DFT results

## monoclinic Au2SiS3 (space group #9)
PET-MAD-S 1.6 (machine-learned potential) results
cell volume V (24 atoms): 527.5 Å³

## monoclinic gadolinium vanadium oxide Gd2VO5 (space group #8)
r²SCAN+U results
cell volume V: 196.0 Å³
number of formula units Z: 2

## Ga4P3N (space group P-43m)
optB88-vdW results
cell volume V (8 atoms): 149.5 Å³

## tetragonal osmium beryllium germanide OsBeGe (space group #107)
r²SCAN results
cell volume V: 72.72 Å³
number of formula units Z: 2

## Au2Bi (space group Fd-3m)
r²SCAN+D4 results
cell volume V (Z = 8): 511.0 Å³

## orthorhombic Ga3BP4 (space group #25)
PET-MAD-S 1.6 (machine-learned potential) results
cell volume V (8 atoms): 142.3 Å³
volume per atom: 17.78 Å³

## trigonal rubidium zirconium fluoride Rb2ZrF6 (space group #164)
r²SCAN results
cell volume V (Z = 1): 155.0 Å³
volume per atom: 17.22 Å³

## InGa3Se6 (space group P31)
r²SCAN results
cell volume V (30 atoms): 795.3 Å³

## cubic silver manganese silicide Ag2MnSi (space group #225)
revPBE results
cell volume V (16 atoms): 269.2 Å³
volume per atom: 16.82 Å³

## monoclinic intermetallic Ru3Cu2Al5 (space group #10)
MACE-MPA-0 (machine-learned potential) results
cell volume V: 134.3 Å³
number of formula units Z: 1

## hexagonal HgZnSSe (space group #186)
WC results
cell volume V: 191.0 Å³
number of formula units Z: 2

## NbS2 (space group R-3m)
r²SCAN+rVV10 results
cell volume V (hexagonal axes): 181.1 Å³
number of atoms in the cell: 9

## rhombohedral ordered Cs0.5Na0.5F (space group #166)
SevenNet-0+D3(BJ) (machine-learned potential) results
cell volume V (hexagonal axes): 231.4 Å³
number of atoms in the cell: 12

## hexagonal calcium mercury germanide CaHgGe (space group #194)
r²SCAN results
cell volume V (Z = 2): 146.4 Å³

## wurtzite InSb (space group P63mc)
r²SCAN results
cell volume V: 140.9 Å³
number of formula units Z: 2

## Y2Pd12BiAs (space group I4/mmm)
r²SCAN results
cell volume V: 537.4 Å³
number of formula units Z: 2
volume per atom: 16.79 Å³

## orthorhombic gallium silicide Ga5Si (space group #51)
r²SCAN results
cell volume V (72 atoms): 1323 Å³

## tetragonal gold gallium selenide Au3GaSe4 (space group #121)
r²SCAN+D4 results
cell volume V: 394.2 Å³
number of atoms in the cell: 16

## monoclinic ordered Ge0.5Si2.5N4 (space group #6)
PET-MAD-S 1.6 (machine-learned potential) results
cell volume V: 149.7 Å³
number of atoms in the cell: 14
volume per atom: 10.70 Å³

## FeNi2Ge (space group P4/mmm)
r²SCAN results
remark: not the ground state; doubtful
cell volume V: 46.17 Å³
number of formula units Z: 1
volume per atom: 11.54 Å³

## BaCuSeF (space group P4/nmm)
HSE06 results
cell volume V (Z = 2): 165.4 Å³

## LiMg2AtO6 (space group R3)
r²SCAN results
cell volume V (hexagonal axes, Z = 3): 339.9 Å³

## tetragonal mercury bromide HgBr (space group #139)
PBEsol+D3(BJ) results
cell volume V: 221.7 Å³
number of atoms in the cell: 8

## MgIn2 (space group Cm)
PET-OMAD-S (machine-learned potential) results
cell volume V (12 atoms): 285.7 Å³
volume per atom: 23.81 Å³

## hexagonal tungsten zirconium carbide WZrC2 (space group #174)
HSE06 results
cell volume V (12 atoms): 144.1 Å³

## CuCl (space group Fm-3m)
LAK results
cell volume V (Z = 4): 141.9 Å³

## orthorhombic niobium chromium silicide Nb2CrSi6 (space group #21)
GGA-PBEsol results
cell volume V: 243.8 Å³
number of formula units Z: 2
volume per atom: 13.55 Å³

## tetragonal intermetallic Zr4FeAg (space group #124)
EAM (force field) results
remark: doubtful: it relaxed to a cell whose proportions differ from the given one's by over 8%
cell volume V (Z = 2): 238.1 Å³

## orthorhombic intermetallic LaPdGa4 (space group #63)
r²SCAN results
cell volume V: 463.4 Å³
number of atoms in the cell: 24

## cubic intermetallic LuMg2La (space group #225)
r²SCAN results
cell volume V: 456.4 Å³
number of formula units Z: 4

## monoclinic Sr2HgO2Br2 (space group #12)
r²SCAN-L results
cell volume V: 331.7 Å³
number of atoms in the cell: 14
volume per atom: 23.69 Å³

## trigonal intermetallic MgHf (space group #164)
r²SCAN results
cell volume V: 90.56 Å³
number of formula units Z: 2